Within DFT-r2SCAN, CaCu2SnS4 (space group I-42m) is found to have an average net Bader charge per Ca atom of 1.53 e, an average net Bader charge per Cu atom of 0.52 e, an average net Bader charge per Sn atom of 1.53 e and an average net Bader charge per S atom of -1.03 e.

SrCeV2O8 (space group I-4m2) was studied in DFT-r2SCAN, where its average net Bader charge per Sr atom equals 1.66 e, its average net Bader charge per Ce atom equals 2.49 e, its average net Bader charge per V atom equals 2.25 e and its average net Bader charge per O atom equals -1.08 e.

YNi4Ga6 (space group P-6m2) was studied in DFT-r2SCAN, where its average net Bader charge per Y atom equals 1.72 e, its average net Bader charge per Ni atom equals -0.62 e and its average net Bader charge per Ga atom equals 0.13 e.

Y3RhPd2 (space group P4/mmm) was studied in DFT-r2SCAN, where its average net Bader charge per Y atom equals 1.64 e, its average net Bader charge per Rh atom equals -1.75 e and its average net Bader charge per Pd atom equals -1.58 e.

Within r²SCAN+U, KFe2Al3Si2O10(OH)2 (space group P1) is found to have an average net Bader charge per K atom of 0.89 e, an average net Bader charge per Fe atom of 1.48 e, an average net Bader charge per Al atom of 2.58 e, an average net Bader charge per H atom of 0.59 e, an average net Bader charge per Si atom of 3.33 e and an average net Bader charge per O atom of -1.62 e.

Rb3HPo (space group Pm-3m) was studied in r²SCAN+rVV10, where its average net Bader charge per Rb atom equals 0.75 e, its average net Bader charge per H atom equals -0.76 e and its average net Bader charge per Po atom equals -1.49 e.

Mg2Co3P (space group R-3m) was studied in DFT-r2SCAN, where its average net Bader charge per Mg atom equals 1.59 e, its average net Bader charge per Co atom equals -0.71 e and its average net Bader charge per P atom equals -1.06 e.

Within DFT-r2SCAN, LaCuAuSn2 (space group P4/nmm) is found to have an average net Bader charge per La atom of 1.55 e, an average net Bader charge per Cu atom of -0.48 e, an average net Bader charge per Au atom of -0.90 e and an average net Bader charge per Sn atom of -0.09 e.

SrCuAs2O7 (space group P21/c) was studied in r²SCAN+U, where its average net Bader charge per Sr atom equals 1.71 e, its average net Bader charge per Cu atom equals 1.28 e, its average net Bader charge per As atom equals 2.82 e and its average net Bader charge per O atom equals -1.23 e.

Au8Zn3 (space group C2/m) was studied in DFT-r2SCAN, where its average net Bader charge per Au atom equals -0.26 e and its average net Bader charge per Zn atom equals 0.69 e.

Within DFT-r2SCAN, Ca2Co5C4 (space group Fmmm) is found to have an average net Bader charge per Ca atom of 1.33 e, an average net Bader charge per Co atom of 0.37 e and an average net Bader charge per C atom of -1.13 e.

Within DFT-r2SCAN, Gd3Bi2O8 (space group Cm) is found to have an average net Bader charge per Gd atom of 2.15 e, an average net Bader charge per Bi atom of 2.02 e and an average net Bader charge per O atom of -1.31 e.

La2GeS5 (space group P21/c) was studied in r²SCAN+rVV10, where its average net Bader charge per La atom equals 1.97 e, its average net Bader charge per Ge atom equals 1.44 e and its average net Bader charge per S atom equals -1.07 e.

Ti3Pd2Zn3 (space group Immm) was studied in DFT-r2SCAN, where its average net Bader charge per Ti atom equals 1.15 e, its average net Bader charge per Pd atom equals -0.78 e and its average net Bader charge per Zn atom equals -0.63 e.

Within DFT-r2SCAN, Tl3AgMn2Se6 (space group C2/m) is found to have an average net Bader charge per Tl atom of 0.54 e, an average net Bader charge per Ag atom of 0.43 e, an average net Bader charge per Mn atom of 1.18 e and an average net Bader charge per Se atom of -0.73 e.

Within DFT-r2SCAN, WC-type molybdenum phosphide is found to have an average net Bader charge per Mo atom of 0.80 e and an average net Bader charge per P atom of -0.80 e.

Within DFT-r2SCAN, YWO4Br (space group P-1) is found to have an average net Bader charge per Y atom of 2.30 e, an average net Bader charge per W atom of 3.01 e, an average net Bader charge per O atom of -1.15 e and an average net Bader charge per Br atom of -0.72 e.

Within DFT-r2SCAN, NaNdP2S6 (space group P-1) is found to have an average net Bader charge per Na atom of 0.89 e, an average net Bader charge per Nd atom of 2.00 e, an average net Bader charge per P atom of 1.37 e and an average net Bader charge per S atom of -0.94 e.

Within DFT-r2SCAN, V5MnRu2 (space group I4/mmm) is found to have an average net Bader charge per V atom of 0.66 e, an average net Bader charge per Mn atom of -0.83 e and an average net Bader charge per Ru atom of -1.25 e.

Y2Ru3Al (space group R-3m) was studied in DFT-r2SCAN, where its average net Bader charge per Y atom equals 1.56 e, its average net Bader charge per Ru atom equals -1.44 e and its average net Bader charge per Al atom equals 1.22 e.

Within DFT-r2SCAN, Co3CuSb12 (space group R-3) is found to have an average net Bader charge per Co atom of -0.22 e, an average net Bader charge per Cu atom of -0.09 e and an average net Bader charge per Sb atom of 0.06 e.

Sr2In7 (space group P-3m1) was studied in DFT-r2SCAN, where its average net Bader charge per Sr atom equals 1.35 e and its average net Bader charge per In atom equals -0.38 e.

MgV2Pd9 (space group P4/mmm) was studied in DFT-r2SCAN, where its average net Bader charge per Mg atom equals 1.61 e, its average net Bader charge per V atom equals 1.29 e and its average net Bader charge per Pd atom equals -0.47 e.

Sc4BS3 (space group Cmmm) was studied in DFT-r2SCAN, where its average net Bader charge per Sc atom equals 1.67 e, its average net Bader charge per B atom equals -2.21 e and its average net Bader charge per S atom equals -1.49 e.

TiRhIn (space group P-62m) was studied in DFT-r2SCAN, where its average net Bader charge per Ti atom equals 1.36 e, its average net Bader charge per Rh atom equals -1.36 e and its average net Bader charge per In atom equals 0.00 e.

Within DFT-r2SCAN, Sr2ZrSnO6 (space group P21/c) is found to have an average net Bader charge per Sr atom of 1.62 e, an average net Bader charge per Zr atom of 2.65 e, an average net Bader charge per Sn atom of 2.57 e and an average net Bader charge per O atom of -1.41 e.

gadolinium aluminate (GdAlO3) (space group R-3c) was studied in DFT-r2SCAN, where its average net Bader charge per Gd atom equals 2.16 e, its average net Bader charge per Al atom equals 2.60 e and its average net Bader charge per O atom equals -1.58 e.

AgPbF4 (space group I4/mcm) was studied in DFT-r2SCAN, where its average net Bader charge per Ag atom equals 1.24 e, its average net Bader charge per Pb atom equals 1.66 e and its average net Bader charge per F atom equals -0.73 e.

Within DFT-r2SCAN, RbK2ZrF7 (space group Cm) is found to have an average net Bader charge per Rb atom of 0.92 e, an average net Bader charge per K atom of 0.90 e, an average net Bader charge per Zr atom of 2.87 e and an average net Bader charge per F atom of -0.80 e.

Within r²SCAN+rVV10, SrCaSe2 (space group R-3m) is found to have an average net Bader charge per Sr atom of 1.49 e, an average net Bader charge per Ca atom of 1.51 e and an average net Bader charge per Se atom of -1.50 e.

Within DFT-r2SCAN, Ta3SbS8 (space group P63mc) is found to have an average net Bader charge per Ta atom of 2.08 e, an average net Bader charge per Sb atom of 1.38 e and an average net Bader charge per S atom of -0.95 e.

Within DFT-r2SCAN, Er4RhIn (space group F-43m) is found to have an average net Bader charge per Er atom of 1.02 e, an average net Bader charge per Rh atom of -2.51 e and an average net Bader charge per In atom of -1.55 e.